Calculated properties

r2SCAN+rVV10 run on tetragonal InGaBi2 in I-42d finished: lowest intraband plasma frequency over all polarization directions = 0.59 eV, largest principal plasma frequency = 0.60 eV, plasma frequency along the a axis = 0.59 eV, plasma energy along the b direction = 0.59 eV, ω_p (E ∥ c) = 0.60 eV, root-mean-square band velocity at E_F = 3.75 10⁵ m/s